Computed values

Formula & Space group & Case & Functional & Remark & Result \\
\hline
Li$_2$V$_3$O$_5$ & P4$_2$/m, No. 84 & - & HSE06 & - & calculated band gap 0.46 eV \\
Ag$_2$Al$_2$Te$_3$S & C2, No. 5 & - & r2SCAN+rVV10 shifted to the HSE06 gap & - & refractive index at 589 nm (at 17° from a) 2.85; refractive index at 589 nm (along b) 2.90; refractive index at 589 nm (at 44° from c) 2.94 \\
Fr$_2$KCdF$_6$ & Fm$\bar{3}$m, No. 225 & - & r2SCAN & - & nearest neighbours (Cd–F) 2.14 Å; nearest neighbours (K–F) 2.55 Å; nearest neighbours (Fr–F) 3.32 Å \\
Sr$_8$GaSn$_2$ & C2/m, No. 12 & - & r2SCAN & - & field gradient Vzz (Ga) 4.07 ×10²¹ V/m²; field gradient's asymmetry (Ga) 0.63; quadrupole coupling size (Ga) 16.8 MHz; highest NQR line (Ga) 8.94 MHz; field gradient Vzz (Sn) 3.99 ×10²¹ V/m²; field gradient's asymmetry (Sn) 0.90 \\
CaSnC$_2$O$_6$ & R$\bar{3}$, No. 148 & ε$_{biax}$ = -1.5% in the (0001) plane & GW (G₀W₀@HSE06) & - & calculated smallest direct gap 5.878 eV \\
Fe$_3$WO$_6$ & R$\bar{3}$, No. 148 & - & r2SCAN+U & - & shear modulus 40 GPa; Young's modulus 110 GPa \\
rock-salt tin monotelluride & Fm$\bar{3}$m, No. 225 & - & r2SCAN+rVV10 & - & absorption of a small sphere in water (400 to 700 nm) 7.8 μm²/μm³; absorption of a small sphere in water (700 to 1350 nm) 1.6 μm²/μm³ \\
La₄SiSbTe₂ & No. 10 & - & r2SCAN+rVV10 & metallic, and in good metals electrons carry most of the heat & bulk over shear modulus 1.77; longitudinal sound speed 4.15 km/s; transverse sound speed 2.36 km/s; mean sound speed 2.62 km/s; Debye temperature 242 K; minimum lattice thermal conductivity 0.48 W/(m K) \\